Simulation summary

compound; symmetry; method; remark; result
K4RhO4; C2/m; DFT (r2SCAN); -; "cell volume V 335.3 Å³; number of atoms in the cell 18; volume per atom 18.63 Å³"
alpha-CuInSe2; -; PBE0; -; "unit cell volume 397.0 Å³; number of formula units Z 4"
AlB2N2P; Imm2; DFT-PBEsol; -; volume of the conventional unit cell (Z = 2) 156.9 Å³
paraelectric LiNbO3; R-3c; PET-OMat-S (machine-learned potential); -; unit cell volume (hexagonal axes, 30 atoms) 331.9 Å³
Hf2TaSe6; R-3; r2SCAN+rVV10; -; "cell volume (hexagonal axes) 647.3 Å³; number of atoms in the cell 27"
CdZn3Se3Te; Cm; DFT-PBEsol; -; "unit cell volume 402.4 Å³; number of formula units Z 2"
zinc-blende Si0.5Ge0.5; -; DFT-PBE; -; "unit-cell volume 176.8 Å³; number of atoms in the cell 8; volume per atom 22.10 Å³"
Cu6ZnGe; P-6m2; DFT (r2SCAN); -; unit cell volume (8 atoms) 96.72 Å³
Au3Sn2In; P-6m2; MS-PBEl; doubtful: it relaxed to a cell whose proportions differ from the given one's by over 8%; cell volume (Z = 1) 137.4 Å³
ScAuSi; P-6m2; PET-OMat-S (machine-learned potential); -; volume of the unit cell (Z = 2) 107.5 Å³
PbSi4O9; C2; MACE-MPA-0 (machine-learned potential); -; volume of the unit cell (Z = 2) 321.1 Å³
CaLaPd4Si4; P4/mmm; DFT (r2SCAN); -; "unit cell volume 178.6 Å³; number of formula units Z 1"
Ba2NiF6; I4/mmm; MACE-MPA-0 (machine-learned potential); -; "unit cell volume 285.8 Å³; number of atoms in the cell 18"
NbIO6; P21; r2SCAN+D4; -; "unit cell volume 198.4 Å³; number of formula units Z 2"
Mg3Co4Ga; P4/mmm; DFT (r2SCAN); doubtful: it relaxed to a cell whose proportions differ from the given one's by over 8%; "conventional cell volume (Z = 1) 108.2 Å³; volume per atom 13.52 Å³"
CuGa2AsS2; I-4m2; r2SCAN+D3(BJ); -; "volume of the unit cell (Z = 2) 235.9 Å³; volume per atom 19.66 Å³"
Ca3BeO; Pm-3m; DFT (r2SCAN); -; "volume of the unit cell 108.3 Å³; number of atoms in the cell 5"
TaNb3O10; Pm; DFT (r2SCAN); -; "cell volume V 240.5 Å³; number of formula units Z 1; volume per atom 17.18 Å³"
Ag2NiF4; P2_1/c; DFT (r2SCAN); -; "volume of the unit cell 180.3 Å³; number of formula units Z 2; volume per atom 12.88 Å³"
Li3BeO(PO4); Pna2_1; DFT (r2SCAN); -; "unit cell volume 357.6 Å³; number of atoms in the cell 40; volume per atom 8.940 Å³"
K2MgH3F; Immm; hybrid DFT (HSE06); -; unit cell volume (Z = 2) 220.0 Å³
ScNiSn2; Cmcm; DFT (r2SCAN); -; "unit cell volume 331.0 Å³; number of atoms in the cell 16"
Ga4AlN5; R3m; PBEsol0; -; "cell volume V (hexagonal axes) 328.5 Å³; number of formula units Z 3"
Lu5TiPt6; Amm2; DFT (r2SCAN); -; "conventional cell volume 478.1 Å³; number of formula units Z 2"